Q: What does r2SCAN+rVV10 give for tetragonal Br₂I₂PbTl₂ in I4/mmm?
A: The conventional cell volume (Z = 2) is 580.4 Å³ and the volume per atom is 41.46 Å³.

Q: What does PET-OMat-S (machine-learned potential) give for orthorhombic Co₇Pd in Fmmm?
A: The conventional cell volume (32 atoms) is 368.2 Å³.

Q: What does r2SCAN+rVV10 give for orthorhombic Br₆GeSc₄ in Pbam?
A: The conventional cell volume (Z = 2) is 629.9 Å³.

Q: What does r²SCAN give for orthorhombic AgAlCoCu in Pmmm (remark: doubtful: a missing or small moment may come from starting with too little spin, or none)?
A: The conventional cell volume is 51.92 Å³ and the number of atoms in the cell is 4.

Q: What does r²SCAN give for half-Heusler IrSbTi?
A: The conventional cell volume (12 atoms) is 231.4 Å³.

Task: estimate the PET-OMat-S (machine-learned potential) result for orthorhombic BiEu₂Sb₂ in Immm.
Answer: conventional cell volume 320.5 Å³, number of formula units Z 2 and volume per atom 32.05 Å³

Task: estimate the r2SCAN+D4 result for Bi3SbS6 in P21/m.
Answer: conventional cell volume (20 atoms) 510.6 Å³

Task: estimate the HISS result for rhombohedral Mo₂W₅ in R-3m.
Answer: conventional cell volume (hexagonal axes, Z = 3) 327.8 Å³ and volume per atom 15.61 Å³

Task: estimate the r2SCAN+rVV10 result for monoclinic BiCaNaSe₃ in C2/m.
Answer: conventional cell volume (Z = 4) 628.1 Å³

Q: What does MACE-MPA-0 (machine-learned potential) give for monoclinic Al₇GaN₈ in Cm?
A: The conventional cell volume is 345.8 Å³, the number of formula units Z is 2 and the volume per atom is 10.81 Å³.

Task: estimate the GGA-PBEsol result for trigonal AuCu₃Sn₂ in P-3m1.
Answer: conventional cell volume 97.19 Å³ and number of atoms in the cell 6

Task: estimate the r2SCAN+rVV10 result for Ra2Pt2I in P63/mmc.
Answer: conventional cell volume (Z = 2) 350.8 Å³

Q: What does r²SCAN give for tetragonal GeN₂Sb₄SiTa₈ in I422?
A: The conventional cell volume (32 atoms) is 622.4 Å³.

Q: What does SevenNet-l3i5 (machine-learned potential) give for Na3As-type Li₃P?
A: The conventional cell volume (Z = 2) is 117.8 Å³ and the volume per atom is 14.73 Å³.

Task: estimate the r²SCAN result for trigonal MgN₆TiW₃ in P-31m.
Answer: conventional cell volume 226.8 Å³ and number of formula units Z 2

Q: What does GGA-PBEsol give for tetragonal Au₆NiPd in I4/mmm?
A: The conventional cell volume is 253.8 Å³ and the number of formula units Z is 2.

Task: estimate the GGA-PBE result for monoclinic B₃BiCd₄O₁₀ in Cm.
Answer: conventional cell volume (36 atoms) 457.2 Å³

Task: estimate the PET-OMat-S (machine-learned potential) result for orthorhombic Li₂NiO₇P₂ in Imma.
Answer: conventional cell volume 614.3 Å³, number of atoms in the cell 48 and volume per atom 12.80 Å³

Q: What does r²SCAN give for orthorhombic Mo₂Tc₃Ti₃ in Immm?
A: The conventional cell volume is 240.5 Å³ and the number of formula units Z is 2.

Task: estimate the SevenNet-l3i5 (machine-learned potential) result for monoclinic Cd₂Hg₂S₂SeTe in Pm.
Answer: conventional cell volume 238.7 Å³ and number of atoms in the cell 8

Q: What does B1WC give for rhombohedral Ag₃FrP₂Rb₂ in R-3m?
A: The conventional cell volume (hexagonal axes, Z = 3) is 689.9 Å³ and the volume per atom is 28.74 Å³.

Q: What does BEEF-vdW give for orthorhombic FeNdSi₃ in Fmm2?
A: The conventional cell volume is 328.0 Å³, the number of atoms in the cell is 20 and the volume per atom is 16.40 Å³.

Q: What does r2SCANh give for triclinic GdO₂₈Sn₂TaV₈ in P-1?
A: The conventional cell volume (80 atoms) is 1329 Å³.

Task: estimate the B3LYP result for gamma-AlTi.
Answer: conventional cell volume 33.08 Å³ and number of atoms in the cell 2